Computed values

We ran r2SCAN+U on Sr2NpMoO6 [P21/c] and found that its ⟨V_Bader⟩(Sr) is 16.5 Å3, its ⟨V_Bader⟩(Np) is 14.8 Å3, its ⟨V_Bader⟩(Mo) is 12.2 Å3 and its ⟨V_Bader⟩(O) is 13.8 Å3.
We ran PBEsol on Hg3Sn2Se2Te3 [Imm2] and found that its formation enthalpy is -0.19 eV per atom.
When Sc4GeAs2Se [P2/m] is calculated with r²SCAN, the reflectance (λ = 450 nm) is 40 %, the reflectance (λ = 550 nm) is 41 %, the reflectance (λ = 633 nm) is 41 % and the reflectance (λ = 650 nm) is 41 %.
When CuAs2F12 [P-1] is calculated with r2SCAN+U+rVV10, the maximum spin moment within an atomic sphere is 0.83 μB.